DFT results

HSE06+BSE gives Si2CN4 (Aea2) a binding energy of the lowest direct exciton of 1.514 eV and a refractive index at 589 nm with excitons of 1.900. r²SCAN predicts that Pt2RhSb (P4/mmm) has a shear modulus of 54.7 GPa, a Young's modulus of 151 GPa, a Poisson ratio of 0.38, a density of 15.9 g/cm³, a hydrostatic bulk modulus of 216 GPa and a universal anisotropy index of 0.13. r²SCAN+rVV10 shifted to the HSE06 gap gives trigonal Ba$_{5}$O$_{4}$(OH)$_{2}$ (No. 164) a refractive index at 589 nm (across c) of 1.87 and a refractive index at 589 nm (along c) of 1.86. PBEsol+DMFT at 600 K with a fixed double counting gives Mn3AlC (Pm-3m) (double counting: fixed, bands: pbesol, kelvin: 600) a magnetic ions' share of the states at the poorer edge of the gap by DMFT, taken as 0 if there is no gap or a wide band sets it of 0.00 %. PET-OMAD-S (machine-learned potential) gives tetragonal CaRu$_{2}$P$_{2}$ (No. 139) a shear modulus (Hill average) of 80.60 GPa, a Young's modulus (Hill average) of 195.5 GPa, an elastic constant C11 of 285.3 GPa, an elastic constant C12 of 101.4 GPa, an elastic constant C13 of 62.98 GPa and an elastic constant C33 of 114.7 GPa. r²SCAN gives rhombohedral Ge(SO$_{4}$)$_{2}$ (germanium(IV) sulfate) (No. 146) an elastic constant (C15) of -1.0 GPa. r²SCAN+rVV10 gives monoclinic CsPd$_{2}$Cl$_{8}$ (No. 10) a field gradient Vzz (Cs) of 1.35 ×10²¹ V/m², a field gradient's asymmetry (Cs) of 0.46, a quadrupole coupling size (Cs) of 0.112 MHz and a highest NQR line (Cs) of 0.023 MHz. HSE predicts that orthorhombic GeS$_{2}$ (germanium disulfide) (No. 43) has a calculated band gap of 3.57 eV. Measurements on GeS2 (phase not stated) find a band gap of 3.4 eV. r²SCAN gives orthorhombic La$_{3}$Pd$_{4}$Ge$_{4}$ (No. 71) a mean phonon frequency (La) of 92 cm-1, a mean phonon frequency (Pd) of 108 cm-1 and a mean phonon frequency (Ge) of 154 cm-1. r²SCAN+U predicts that triclinic CoFe$_{3}$V$_{2}$O$_{10}$ (No. 1) has a largest atomic moment of 3.89 μB, a magnetisation of 0.00 T and a lead of parallel spins over the best other order of -86 meV per magnetic atom. r²SCAN predicts that rhombohedral BaPdCu$_{2}$Ga$_{4}$ (No. 166) has a resistivity times mean free path along worst axis of 56.4 ×10⁻¹⁶ Ω m². r²SCAN predicts that hexagonal CaLaNi$_{8}$B$_{2}$ (No. 191) has a volume of 12.4 Å³ per atom. r²SCAN gives tetragonal Rh$_{5}$Cu$_{2}$SiB$_{2}$ (No. 127) a formation energy of -0.39 eV per atom. r²SCAN+U predicts that rhombohedral MgMnAl$_{2}$O$_{6}$ (No. 146) has a shear modulus of 139 GPa and a Young's modulus of 345 GPa. r²SCAN+rVV10 predicts that C8H10CoN4O6S2 (P-1) has a formation energy of -0.54 eV per atom. MS-B86bl gives monoclinic C$_{6}$H$_{4}$Br$_{2}$O$_{2}$Se (No. 7) (P = 0.5 GPa) (remark: doubtful) a hole mass (harmonic mean over directions) of 4.718 m_e.